Q: What does r2SCAN+U give for AcCsF₆Ni in Imma?
A: The distance between the nearest nickel and fluorine atoms is 2.00 Å, the distance between the nearest actinium and fluorine atoms is 2.44 Å and the distance between the nearest cesium and fluorine atoms is 3.03 Å.

Task: estimate the r2SCAN meta-GGA result for Ag₃CuSe₃ in C2/m.
Answer: distance between the nearest copper and selenium atoms 2.42 Å and distance between the nearest silver and selenium atoms 2.57 Å

Task: estimate the r2SCAN+rVV10 result for Sn3Se4 in R-3m.
Answer: distance between the nearest tin and selenium atoms 2.75 Å

Q: What does r2SCAN+U give for CrLiO₆Y₂ in P2₁/c?
A: The distance between the nearest chromium and oxygen atoms is 1.83 Å, the distance between the nearest lithium and oxygen atoms is 2.00 Å and the distance between the nearest yttrium and oxygen atoms is 2.23 Å.

Task: estimate the r2SCAN+U result for F₆VZn in P1̄.
Answer: distance between the nearest vanadium and fluorine atoms 1.84 Å and distance between the nearest zinc and fluorine atoms 1.99 Å

Task: estimate the r2SCAN meta-GGA result for F₇KPdZr in Pnna.
Answer: distance between the nearest zirconium and fluorine atoms 2.00 Å, distance between the nearest palladium and fluorine atoms 2.17 Å and distance between the nearest potassium and fluorine atoms 2.68 Å

Task: estimate the r2SCAN+U result for TlCeCu2F8 in I422.
Answer: distance between the nearest copper and fluorine atoms 1.90 Å, distance between the nearest cerium and fluorine atoms 2.38 Å and distance between the nearest thallium and fluorine atoms 2.78 Å

Task: estimate the r2SCAN meta-GGA result for CaY2Ni4Al2 in C2/m.
Answer: distance between the nearest nickel and aluminum atoms 2.37 Å, distance between the nearest yttrium and nickel atoms 2.80 Å and distance between the nearest calcium and nickel atoms 2.82 Å

Task: estimate the r2SCAN+U result for Cl₂F₄K₂Mo in C2/m.
Answer: distance between the nearest molybdenum and fluorine atoms 1.94 Å, distance between the nearest molybdenum and chlorine atoms 2.44 Å and distance between the nearest potassium and fluorine atoms 2.69 Å

Q: What does r2SCAN meta-GGA give for GaGeNi₆ in P4/mmm?
A: The Ni–Ni nearest-neighbor distance is 2.49 Å, the distance between the nearest nickel and gallium atoms is 2.50 Å and the distance between the nearest nickel and germanium atoms is 2.50 Å.

Q: What does r2SCAN+U give for Mg₁₄O₁₆SrV in Pmmm?
A: The distance between the nearest magnesium and oxygen atoms is 1.94 Å, the distance between the nearest vanadium and oxygen atoms is 2.02 Å and the distance between the nearest strontium and oxygen atoms is 2.17 Å.

Task: estimate the r2SCAN meta-GGA result for Sc₄SnZn₃ in R3̄m.
Answer: distance between the nearest scandium and zinc atoms 2.77 Å and distance between the nearest scandium and tin atoms 2.97 Å

Task: estimate the r2SCAN+U result for CaNi₂O₄ in I4₁/amd.
Answer: distance between the nearest nickel and oxygen atoms 1.90 Å and distance between the nearest calcium and oxygen atoms 2.17 Å

Q: What does r2SCAN meta-GGA give for Ta3NbMo4 in P4/mmm?
A: The distance between the nearest niobium and molybdenum atoms is 2.78 Å and the distance between the nearest tantalum and molybdenum atoms is 2.78 Å.

Task: estimate the r2SCAN meta-GGA result for NbPtRu₂ in P4/mmm.
Answer: distance between the nearest niobium and ruthenium atoms 2.75 Å and distance between the nearest ruthenium and platinum atoms 2.75 Å

Q: What does r2SCAN+rVV10 give for Cs₃Np₂ScSe₆ in C2/m?
A: The distance between the nearest scandium and selenium atoms is 2.77 Å, the distance between the nearest neptunium and selenium atoms is 2.94 Å and the distance between the nearest cesium and selenium atoms is 3.54 Å.

Q: What does r2SCAN+rVV10 give for titanium diselenide in P6₃/mmc?
A: The distance between the nearest titanium and selenium atoms is 2.54 Å.

Task: estimate the r2SCAN meta-GGA result for Cr₅InSe₈ in F4̄3m.
Answer: distance between the nearest chromium and selenium atoms 2.52 Å and distance between the nearest indium and selenium atoms 2.59 Å

Task: estimate the r2SCAN+U result for CsF₆KNp in P3̄1c.
Answer: distance between the nearest neptunium and fluorine atoms 2.17 Å, distance between the nearest potassium and fluorine atoms 2.66 Å and distance between the nearest cesium and fluorine atoms 3.03 Å

Task: estimate the r2SCAN meta-GGA result for AlRhTiV in F4̄3m.
Answer: distance between the nearest titanium and rhodium atoms 2.66 Å, distance between the nearest titanium and vanadium atoms 2.66 Å and distance between the nearest vanadium and aluminum atoms 2.66 Å

Task: estimate the r2SCAN meta-GGA result for Ta2Nb10RuAu3 in Pmmm.
Answer: Nb–Nb nearest-neighbor distance 2.54 Å, Ta–Ta nearest-neighbor distance 2.58 Å, distance between the nearest niobium and ruthenium atoms 2.86 Å, distance between the nearest niobium and gold atoms 2.90 Å and distance between the nearest tantalum and gold atoms 2.91 Å

Q: What does r2SCAN meta-GGA give for CaIr₃Si₂ in P6/mmm?
A: The distance between the nearest iridium and silicon atoms is 2.42 Å and the distance between the nearest calcium and silicon atoms is 3.23 Å.

Q: What does r2SCAN meta-GGA give for K2BaPbF8 in P2/m?
A: The distance between the nearest lead and fluorine atoms is 2.09 Å, the distance between the nearest barium and fluorine atoms is 2.57 Å and the distance between the nearest potassium and fluorine atoms is 2.60 Å.

Task: estimate the r2SCAN meta-GGA result for Na₃NbS₄ in Fdd2.
Answer: distance between the nearest niobium and sulfur atoms 2.27 Å and distance between the nearest sodium and sulfur atoms 2.81 Å

Q: What does r2SCAN+rVV10 give for Be₂HgI₆In₂ in P1̄?
A: The distance between the nearest beryllium and iodine atoms is 2.36 Å and the distance between the nearest mercury and indium atoms is 3.10 Å.

Q: What does r2SCAN meta-GGA give for HfInRh₂ in P4/mmm?
A: The distance between the nearest rhodium and hafnium atoms is 2.78 Å and the distance between the nearest rhodium and indium atoms is 2.82 Å.

Q: What does r2SCAN meta-GGA give for CaInNSr in Cmcm?
A: The distance between the nearest calcium and nitrogen atoms is 2.41 Å, the distance between the nearest strontium and nitrogen atoms is 2.53 Å and the In–In nearest-neighbor distance is 2.90 Å.

Q: What does r2SCAN+rVV10 give for ordered Cs₂AuBr₀.₇₅Cl₀.₂₅ in R3̄m?
A: The distance between the nearest cesium and chlorine atoms is 3.51 Å, the distance between the nearest cesium and gold atoms is 3.57 Å and the distance between the nearest cesium and bromine atoms is 3.58 Å.

Q: What does r2SCAN+rVV10 give for NbSeF9 in R3?
A: The distance between the nearest selenium and fluorine atoms is 1.70 Å and the distance between the nearest niobium and fluorine atoms is 1.85 Å.

Task: estimate the r2SCAN meta-GGA result for RuIr6Cu in P4/mmm.
Answer: Ir–Ir nearest-neighbor distance 2.68 Å, distance between the nearest ruthenium and iridium atoms 2.68 Å and distance between the nearest iridium and copper atoms 2.70 Å

Task: estimate the r2SCAN+rVV10 result for AcAgMgTe₃ in P2₁/m.
Answer: distance between the nearest silver and tellurium atoms 2.82 Å, distance between the nearest magnesium and tellurium atoms 2.88 Å and distance between the nearest actinium and tellurium atoms 3.32 Å

Task: estimate the r2SCAN+U+rVV10 result for InSn2VCl8 in P-1.
Answer: distance between the nearest vanadium and chlorine atoms 2.35 Å, distance between the nearest tin and chlorine atoms 2.61 Å and distance between the nearest indium and chlorine atoms 3.08 Å